First-principles data

Formula, Space group, Functional, Remark, Result
RuZn₂Al, No. 71, r2SCAN, -, E above hull 56 meV/atom; cohesive energy 3.57 eV per atom; N(EF) 0.15 per eV per atom; band-structure Sommerfeld coefficient γ_band 1.44 mJ/(mol K²); density 7.96 g/cm^3
Sr₂FeRhO₆, No. 225, r2SCAN+U, -, E above hull 0.0 meV/atom; N(EF) 0.26 per eV per atom; band-structure Sommerfeld coefficient γ_band 6.2 mJ/(mol K²); density 5.92 g/cm^3
IrSnAs, No. 14, r2SCAN, -, E above hull 81 meV/atom; cohesive energy 4.76 eV per atom; N(EF) 0.38 per eV per atom; band-structure Sommerfeld coefficient γ_band 2.70 mJ/(mol K²); density 10.53 g/cm^3; DFT+SOC formation energy -0.335 eV per atom
NdCuSb₂, No. 129, r2SCAN, 4f levels left out, E above hull 0.0 meV/atom; N(EF) 0.32 per eV per atom; band-structure Sommerfeld coefficient γ_band 3.00 mJ/(mol K²); density 7.78 g/cm^3; DFT+SOC formation energy -0.771 eV per atom